| formula | space group | case | functional | harmonic heat capacity at 298 K by r2SCAN [J/(mol K)] |
|---|---|---|---|---|
| orthorhombic barium magnesium fluoride (BaMgF4) | Cmc2_1 | - | r2SCAN, harmonic, at constant volume | 129.6 |
| Ta3Ru2 | R-3m | - | r2SCAN, harmonic, at constant volume | 119.5 |
| rhombohedral Bi6 O12 Te1 | R-3 | - | r2SCAN+rVV10, harmonic, at constant volume | 395 |
| β1-trinickel silicide (Ni3Si) | - | element: Ni | r2SCAN, harmonic, at constant volume | 89.2 |
| orthorhombic B5 Nb1 Sc2 | Cmcm | - | r2SCAN, harmonic, at constant volume | 131.2 |
| orthorhombic O1 Sc2 Se2 | Pnma | - | r2SCAN, harmonic, at constant volume | 110.0 |
| cubic Nb1 Pd1 Ti2 | Fm-3m | - | r2SCAN, harmonic, at constant volume | 94.0 |
| tetragonal Si1 Ti2 | I4/mcm | - | r2SCAN, harmonic, at constant volume | 64.5 |